At the r²SCAN level, Ta2PbBaSe6 (P4/mmm) shows a unit cell volume (10 atoms) of 261.2 Å³.

According to PBEsol, ZrTaNb2 (Fm-3m) has a unit cell volume of 295.2 Å³ and a number of atoms in the cell of 16.

At the r²SCAN+U level, sodium trititanate (Na2Ti3O7) (P2_1/m) shows a unit cell volume (24 atoms) of 291.1 Å³.

According to r²SCAN, titanium orthosilicate (TiSiO4) (F-43m) has a unit cell volume of 491.9 Å³ and a number of formula units Z of 4.

At the rev-vdW-DF2 level, GeSe (P63/mmc) shows a unit cell volume of 91.53 Å³ and a number of atoms in the cell of 4.

At the rev-vdW-DF2 level, Ti2Sm2O5S2 (I4/mmm) shows a unit cell volume of 336.4 Å³, a number of atoms in the cell of 22 and a volume per atom of 15.29 Å³.

According to r²SCAN, RbCoH3 (P63/mmc) has a unit cell volume (10 atoms) of 136.5 Å³.

According to r²SCAN, Au2AsP2 (C2/m) has a unit cell volume of 401.6 Å³ and a number of atoms in the cell of 20.

At the r²SCAN level, CuPtLa2 (P2_1/m) shows a unit cell volume (Z = 2) of 202.0 Å³ and a volume per atom of 25.25 Å³.

At the PET-OMat-S (machine-learned potential) level, HfSc2N3 (P-3m1) shows a unit cell volume (Z = 1) of 69.36 Å³.

At the PBEsol level, Zr3Al4 (Immm) shows a unit cell volume (14 atoms) of 260.1 Å³.

According to r²SCAN+rVV10, AlAcF6 (R-3m) has a unit cell volume (hexagonal axes, 24 atoms) of 289.9 Å³ and a volume per atom of 12.08 Å³.

According to HSE06, LiZn2InSe4 (I-42m) has a unit cell volume of 392.6 Å³ and a number of atoms in the cell of 16.

At the r²SCAN level, Mg6Ir2Au (P-3m1) shows a unit cell volume of 152.2 Å³, a number of atoms in the cell of 9 and a volume per atom of 16.91 Å³.

According to PET-OMAD-S (machine-learned potential), MgCd2ZnTe4 (Pm) has a unit cell volume (8 atoms) of 259.2 Å³.

At the PET-OMat-S+D3(BJ) (machine-learned potential) level, antimony oxybromide (SbOBr) (Pnma) shows a unit cell volume (12 atoms) of 251.5 Å³ and a volume per atom of 20.96 Å³.

At the PBEsol level, AlSc2N3 (I4/mmm) shows a unit cell volume (Z = 2) of 124.5 Å³.

According to HSE06, FeNaCs2F6 (Fm-3m) has a unit cell volume of 681.3 Å³, a number of atoms in the cell of 40 and a volume per atom of 17.03 Å³.

According to HSE06, Zr2InAgS6 (P-31m) has a unit cell volume of 231.4 Å³ and a number of formula units Z of 1.

At the r²SCAN+rVV10 level, In2MoS2 (P-3m1) shows a unit cell volume of 211.4 Å³, a number of formula units Z of 2 and a volume per atom of 21.14 Å³.

At the r²SCAN level, Mo4Ti3Ta (Pmmm) shows a unit cell volume of 127.6 Å³, a number of formula units Z of 1 and a volume per atom of 15.95 Å³.

According to BEEF-vdW, Sc2InN3 (Immm) has a unit cell volume (Z = 2) of 145.3 Å³ and a volume per atom of 12.11 Å³.

According to mBEEF, ordered K0.5Li0.5BeAs (P-3m1) has a unit cell volume (6 atoms) of 112.0 Å³ and a volume per atom of 18.66 Å³.

At the r²SCAN+rVV10 level, VY2Te5 (Pbcm) shows a unit cell volume (32 atoms) of 923.8 Å³ and a volume per atom of 28.87 Å³.

At the r²SCAN level, Mo3NH2 (P-6m2) shows a unit cell volume (6 atoms) of 54.48 Å³.

At the r²SCAN level, Pt3Mn (I4/mmm) shows a unit cell volume (8 atoms) of 120.2 Å³.

At the r²SCAN level, AlSc2YN4 (R-3m) shows a unit cell volume (hexagonal axes) of 273.4 Å³, a number of atoms in the cell of 24 and a volume per atom of 11.39 Å³.

According to AM05, SrSO (Imm2) has a unit cell volume (6 atoms) of 125.4 Å³ and a volume per atom of 20.90 Å³.

According to optB86b-vdW, AgGaTe2 (P-4m2) has a unit cell volume (4 atoms) of 123.1 Å³ and a volume per atom of 30.77 Å³.

At the r²SCAN level, Al3Cu2Mn (Cmmm) shows a unit cell volume of 156.9 Å³ and a number of formula units Z of 2.

According to HSE06, Pb2MgWO6 (R3) has a unit cell volume (hexagonal axes) of 385.5 Å³ and a number of atoms in the cell of 30.

At the r²SCAN level, Nb5Si (Cmmm) shows a unit cell volume of 206.5 Å³, a number of atoms in the cell of 12 and a volume per atom of 17.21 Å³.